DFT results

crystal & space group & system & method & remark & result \\
\hline
CdZn4S5 & P3m1 & interstitial Zn & r2SCAN with HSE06 band edges & further charges may be stable & number of unpaired electrons (q = +2) 0.00; number of unpaired electrons (q = +1) 1; number of unpaired electrons (q = 0) 0.00 \\
Y$_2$MoO$_{10}$Se$_2$ & P$\bar{1}$ & - & r2SCAN shifted to the HSE06 gap & - & n (λ = 589 nm, E at 48° to b) 2.02; n (λ = 589 nm, E at 43° to b) 2.05; 589 nm refractive index for polarization 44° off the c-axis 2.07 \\
SiO$_2$(amorphous)/HfO$_2$(largely crystalline) with a layer of 75% V–25% La mixed oxide & - & - & r²SCAN & a learned potential made the glass & ΔVt -0.343 V; change in thickness on adding the layer 3.464 angstrom; relative energy per cation (crystalline oxide = 0) -0.419 eV \\
K2GeF6 & P-3m1 & - & r²SCAN & - & bulk/shear modulus ratio 2.05; longitudinal wave speed c$_L$ 4.01 km/s; shear wave velocity 2.18 km/s; average speed of sound 2.43 km/s; Debye temperature (Θ$_D$) 301 K; glass limit of κ$_{lat}$ 0.80 W/m-K \\
MnBaCsS$_4$ & P2$_1$/m & - & r2SCAN with spin–orbit coupling & - & Mn orbital magnetic moment (spin quantization axis along b) -0.007 Bohr magnetons \\
Pt$_3$Fr$_2$S$_4$ & Fmmm & - & r2SCAN+rVV10 & - & E$_{form}$ -0.85 eV/atom \\
CuV$_2$P$_4$O$_{14}$ & P2$_1$/c & - & r2SCAN+U & - & principal EFG component V$_{zz}$ at the Cu site -8.70 ×10²¹ V/m²; asymmetry parameter of the electric field gradient at Cu 0.13; Cu quadrupolar coupling constant C$_Q$ (absolute value) 46.3 MHz; highest zero-field quadrupole resonance frequency of the Cu nuclei 23.2 MHz; principal EFG component V$_{zz}$ at the V site -7.97 ×10²¹ V/m²; asymmetry parameter of the electric field gradient at V 0.26 \\
AlAgCl$_5$ & C2/c & calculated at 300 K & r2SCAN+rVV10 & - & 100 × F$_{cubic}$/F$_{harmonic}$ at classical thermal displacements 22; 100 × τ$_{4ph}$⁻¹/τ$_{total}$⁻¹ for heat-carrying modes 33; percentage contribution of tunneling to thermal conductivity 35 \\
NaNiN$_2$O$_6$ & R$\bar{3}$ & - & r2SCAN+U & - & J$_s$ 0.11 T; degree of spin polarisation at the Fermi energy -100 % \\
Na3MnH6 & R-3 & -3.6% biaxial strain in the (11-20) plane & AM05 & - & theoretical E$_g$ 0.00 eV \\
Ca2MnTa2O8 & C2/c & at 300 K & r2SCAN+U & - & 100 × F$_{cubic}$/F$_{harmonic}$ at classical thermal displacements 15; 100 × τ$_{4ph}$⁻¹/τ$_{total}$⁻¹ for heat-carrying modes 10; percentage contribution of tunneling to thermal conductivity 31 \\
Rb2LiHgCl5 & Cmc21 & - & r2SCAN+rVV10 & - & Li–Cl nearest-neighbor distance 2.27 angstrom; Hg–Cl nearest-neighbor distance 2.50 angstrom; Rb–Cl nearest-neighbor distance 3.17 angstrom \\
ZrFe4Ge6 & I-42m & - & r²SCAN & - & N(E$_F$) 0.060 per eV per atom \\
SnIrTe & P2$_1$/c & (001)-plane biaxial strain: -4.5% & r²SCAN & - & lowest optical phonon frequency at Γ (imaginary shown as negative) 69.63 cm-1 \\
Al5C3N & P63/mmc & Si on N's site & r2SCAN with HSE06 band edges & - & number of unpaired electrons (q = +3) 0.00; number of unpaired electrons (q = +2) 1; number of unpaired electrons (q = +1) 0.00; number of unpaired electrons (q = 0) 1; number of unpaired electrons (q = -1) 0.00 \\
Zr$_{1.25}$Sc$_{3.75}$Si$_3$ & P6$_3$/mcm & random alloy & r²SCAN & - & E$_{form}$ -0.81 eV/atom \\
SnSiS$_2$Se$_2$ & C2 & - & SCAN+rVV10 & - & theoretical E$_g$ 1.93 eV \\
SnCu$_2$Te$_3$ & Cm & - & HSE & - & electronic DOS in a window of about ±0.4 eV centered on the Fermi energy 0.044 states/eV per atom \\
AlGa$_2$B$_3$ & P$\bar{1}$ & - & r²SCAN & - & V/N 11.9 Å³ per atom \\
HIO3 & P212121 & (101) surface, ending in O over O & r2SCAN+rVV10 & - & azimuthally averaged tensile surface stress 0.0 N/m \\
SnMnF$_6$ & R$\bar{3}$ & - & r2SCAN+U & - & elastic stiffness constant C$_{15}$ -4.5 GPa \\
NaSr4GaAs2Te3 & C2/c & (104) surface & r2SCAN+rVV10 & - & surface energy γ 0.47 J/m² \\
MgBi$_4$O$_9$ (010) & P2/c & - & r²SCAN & - & surface energy γ 0.50 J/m² \\
Mn$_4$LiCs$_{11}$O$_{16}$ & I$\bar{4}$2m & - & r2SCAN+U & - & E_above_hull 5 meV per atom; ρ$_{calc}$ 4.70 g/cm3 \\